DFT results

Q: What does r2SCAN meta-GGA give for U3Ni2P4 [C2/m]?
A: The plasma frequency is 1.85 eV, the rms Fermi velocity is 1.79 ×10⁵ m/s, the resistivity times mean free path is 28.2 ×10⁻¹⁶ Ω m², the lowest plasma frequency is 1.70 eV, the highest plasma frequency is 2.05 eV and the resistivity times mean free path along best axis is 25.2 ×10⁻¹⁶ Ω m².

Q: What does r2SCAN+rVV10 give for Ba<sub>2</sub>InGeSe<sub>5</sub> [Cmc2<sub>1</sub>]?
A: The plasma frequency is 1.53 eV, the rms Fermi velocity is 3.31 ×10⁵ m/s, the resistivity times mean free path is 74.1 ×10⁻¹⁶ Ω m², the lowest plasma frequency is 0.23 eV, the highest plasma frequency is 2.04 eV and the resistivity times mean free path along best axis is 49.5 ×10⁻¹⁶ Ω m².